DFT results

amorphous hafnium yttrium silicon oxynitride (Y/(Hf+Y+Si) = 0.31, Si/(Hf+Y+Si) = 0.08, N/(N+O) = 0.08) | r2SCAN+rVV10 (remark: a learned potential made the glass) | density: 7.573 g/cm³ | Young's modulus: 128.422 GPa | mean coordination of the cations: 6.075 | mean bond length: 2.148 Å | formation energy: -3.540 eV/atom
Rh2HfSn in I4/mmm | r2SCAN | density: 12.52 g/cm³ | energy above competing phases: 3 meV/atom | cohesive energy: 5.96 eV/atom | states at Fermi level: 0.30 per eV per atom
Pb4TeBr6 in Imm2, no spin | r2SCAN+rVV10 | density: 7.07 g/cm³ | cohesive energy: 3.09 eV/atom
HfZr2Se6 in P-3m1 | r2SCAN+rVV10 | density: 6.03 g/cm³ | energy above competing phases: 0 meV/atom | cohesive energy: 5.43 eV/atom
Y2CuO4 in Cmce | r2SCAN+U | density: 5.77 g/cm³ | energy above competing phases: 23 meV/atom
Ba3Mn2As2Te2 in Pnma | r2SCAN+rVV10 | density: 5.45 g/cm³ | energy above competing phases: 216 meV/atom | cohesive energy: 4.03 eV/atom
β-Zn2P2O7 in C2/m | r2SCAN | density: 4.28 g/cm³ | cohesive energy: 4.87 eV/atom [experiment: Zn2P2O7 (α, C2/c): density 4.13 g/cm³ (single crystal, X-ray density, X-ray diffraction)]
Cu3Si2Bi3 in P1 | r2SCAN+rVV10 | density: 8.34 g/cm³ | energy above competing phases: 57 meV/atom | cohesive energy: 3.69 eV/atom | states at Fermi level: 0.20 per eV per atom